Simulation summary

r²SCAN gives PtIr3Sr2Sb4 (P-4m2, No. 115) a spectral width of the hyperbolic regime of 0.00 eV and an average interband dielectric loss factor ε″ over the 800–2500 nm band of 32.

r²SCAN predicts that GaAg4Mg5 (P4/mmm, No. 123) has a spectral width of the hyperbolic regime of 0.00 eV and an average interband dielectric loss factor ε″ over the 800–2500 nm band of 31.

r²SCAN predicts that Zn2AuSc3 (P4/mmm, No. 123) has a spectral width of the hyperbolic regime of 0.00 eV and an average interband dielectric loss factor ε″ over the 800–2500 nm band of 23.

r2SCAN+rVV10 gives GaPtCa2 (R3m, No. 160) a spectral width of the hyperbolic regime of 0.00 eV and an average interband dielectric loss factor ε″ over the 800–2500 nm band of 21.